DFT results

ordered Cu$_2$Al$_{0.5}$In$_{0.5}$S$_3$ (Cm) was studied in HSE, where its volume of the unit cell equals 462.3 Å³, its number of atoms in the cell equals 24 and its volume per atom equals 19.26 Å³.
Within MS0, CaYSe2 (P63/mmc) is found to have a volume of the unit cell (Z = 2) of 202.3 Å³.
Within GGA-PBEsol, Hg3Te2Se (Pm) is found to have a volume of the unit cell (Z = 2) of 393.0 Å³ and a volume per atom of 32.75 Å³.
Within r²SCAN+U, FeNbV$_2$O$_8$ (P2) is found to have a volume of the unit cell (Z = 1) of 124.1 Å³ and a volume per atom of 10.34 Å³.
Th3Sb3As (R3c) was studied in r²SCAN+rVV10, where its volume of the unit cell (hexagonal axes) equals 1205 Å³ and its number of atoms in the cell equals 42.
Sr$_2$IrSiSe$_6$ (Cmmm) was studied in r²SCAN, where its volume of the unit cell (Z = 2) equals 472.4 Å³ and its volume per atom equals 23.62 Å³.
SrAl$_2$NbO$_6$ (R32) was studied in SevenNet-0 (machine-learned potential), where its volume of the unit cell (hexagonal axes, 30 atoms) equals 315.1 Å³.
Within HSE, V$_5$Ag (P2/m) is found to have a volume of the unit cell of 82.44 Å³ and a number of atoms in the cell of 6.
Within GGA-PBEsol, YSi2 (C2/m) is found to have a volume of the unit cell (12 atoms) of 230.3 Å³.
Within HSE, ordered Cs$_{1.5}$Rb$_{0.5}$AuP (Pm) is found to have a volume of the unit cell of 280.0 Å³ and a number of atoms in the cell of 8.
Within AM05, CuAgCl$_2$ (P$\bar{4}$m2) is found to have a volume of the unit cell (4 atoms) of 88.27 Å³.
SrCu2 (P6/mmm) was studied in r²SCAN, where its volume of the unit cell (3 atoms) equals 66.20 Å³ and its volume per atom equals 22.07 Å³.
TiPtSi (F-43m) was studied in DFT-LDA, where its volume of the unit cell equals 196.2 Å³ and its number of atoms in the cell equals 12.
B2 YRh (Pm-3m) was studied in GGA-PBE, where its volume of the unit cell (Z = 1) equals 40.50 Å³.
Within SevenNet-0 (machine-learned potential), Sr$_2$CaAg$_3$ (P4/mmm) is found to have a volume of the unit cell (6 atoms) of 174.0 Å³.
Within r²SCAN+SOC, strontium digallide (P6/mmm) is found to have a volume of the unit cell of 77.00 Å³ and a number of formula units Z of 1.
Ni$_3$Ga$_2$As (Pnma) was studied in GGA-PBEsol, where its volume of the unit cell equals 314.9 Å³ and its number of atoms in the cell equals 24.
Within r²SCAN+rVV10, LiZr$_3$Te$_6$ (P$\bar{3}$m1) is found to have a volume of the unit cell (10 atoms) of 284.3 Å³.
TiCrNiAl (F$\bar{4}$3m) was studied in OFR2, where its volume of the unit cell equals 220.7 Å³ and its number of formula units Z equals 4.
Within PET-OMat-S (machine-learned potential), Sr3SiSe (P3m1) is found to have a volume of the unit cell (Z = 1) of 177.5 Å³.
Within r²SCAN+D3(BJ), SiSSe (P222$_1$) is found to have a volume of the unit cell of 137.5 Å³ and a number of atoms in the cell of 6.
Ba$_2$Ag$_2$SeTeF$_2$ (P4mm) was studied in PBEsol+D3(BJ), where its volume of the unit cell (8 atoms) equals 173.2 Å³ and its volume per atom equals 21.65 Å³.
Within AM05, Li2InBiTe4 (P2/m) is found to have a volume of the unit cell of 221.6 Å³, a number of formula units Z of 1 and a volume per atom of 27.70 Å³.
Within r²SCAN, Hg$_2$SiGeSe$_2$ (Pc) (remark: doubtful: it relaxed to a cell whose proportions differ from the given one's by over 8%) is found to have a volume of the unit cell of 320.5 Å³ and a number of formula units Z of 2.
Fe$_5$Ir$_7$B$_3$ (Pmma) was studied in GGA-PBE, where its volume of the unit cell equals 369.9 Å³, its number of atoms in the cell equals 30 and its volume per atom equals 12.33 Å³.
PbSn$_4$CdSe$_6$ (P2/m) was studied in r²SCAN, where its volume of the unit cell (Z = 1) equals 324.1 Å³.
VRu$_3$ (P6$_3$/mmc) was studied in GGA-PBEsol, where its volume of the unit cell equals 105.9 Å³ and its number of formula units Z equals 2.
Within GGA-PBEsol, Rb$_2$LuInI$_6$ (Fm$\bar{3}$m) is found to have a volume of the unit cell of 1872 Å³ and a number of atoms in the cell of 40.
LaPdAl3 (I4mm) was studied in r²SCAN, where its volume of the unit cell equals 204.5 Å³, its number of formula units Z equals 2 and its volume per atom equals 20.45 Å³.
Within r²SCAN, BiGa$_2$IrO$_8$ (Cmmm) is found to have a volume of the unit cell (Z = 2) of 266.2 Å³.
Within MACE-MPA-0 (machine-learned potential), MgLa$_2$GeO$_6$ (C2/m) is found to have a volume of the unit cell of 241.3 Å³, a number of atoms in the cell of 20 and a volume per atom of 12.07 Å³.
Mg3SSeTe (P3m1) was studied in PW91, where its volume of the unit cell equals 170.6 Å³, its number of atoms in the cell equals 6 and its volume per atom equals 28.43 Å³.